First-principles data

GaPdTm (space group #62) was studied in r2SCAN (remark: 4f moments left out), where its total magnetic moment per atom equals 0.00 μB/atom.